First-principles data

Ba₂PdO₃ in Immm | DFT (r2SCAN) | volume of the unit cell (Z = 2) 210.2 Å³ | volume per atom 17.52 Å³
TlCuNpTe₃ in Cmcm | r2SCAN+rVV10 | unit cell volume (24 atoms) 732.2 Å³
TiAu₄ in I4/m | DFT (r2SCAN) | volume of the conventional unit cell 169.5 Å³ | number of atoms in the cell 10
LaZnGa in P6₃/mmc | DFT (r2SCAN) | cell volume V (6 atoms) 140.9 Å³
Ge₅Sn₇ in P3m1 | PW91 | cell volume (12 atoms) 380.7 Å³
ordered Sr₀.₅Ca₀.₅HgSn in P3m1 | DFT (PBEsol) | conventional cell volume 160.4 Å³ | number of atoms in the cell 6 | volume per atom 26.73 Å³
Mn₂Pb₅BiO₁₀ in I4/mmm | PBE+U | volume of the unit cell 542.2 Å³ | number of formula units Z 2 | volume per atom 15.06 Å³
ordered Ga₀.₅Al₀.₅Te in P3m1 | PBE+D3(BJ) | unit-cell volume (16 atoms) 482.2 Å³
ZrV2WN2 in P4mm | DFT (r2SCAN) | cell volume V (6 atoms) 71.16 Å³
Ni₅Ge₃ in C2/c | DFT (r2SCAN) | unit-cell volume (Z = 4) 387.5 Å³
Na₂TlInBr₄ in Amm2 | r2SCAN+rVV10 | volume of the unit cell 473.3 Å³ | number of formula units Z 2 | volume per atom 29.58 Å³
Rb₂PtTe₂ in Immm | r2SCAN+rVV10 | unit cell volume (10 atoms) 343.3 Å³
KCd₄P₃ in R3̄m | DFT (LDA) | unit-cell volume (hexagonal axes, Z = 3) 550.0 Å³ | volume per atom 22.92 Å³
ZrRhCuIn in F-43m | PET-OMat-S (machine-learned potential) | volume of the unit cell (16 atoms) 273.8 Å³
Pb₃Cu₂SSe₄ in R3m | DFT (r2SCAN) | cell volume V (hexagonal axes, Z = 3) 686.3 Å³
Be₂CoO₃ in Cmc2₁ | DFT (r2SCAN) | unit cell volume (24 atoms) 196.6 Å³ | volume per atom 8.190 Å³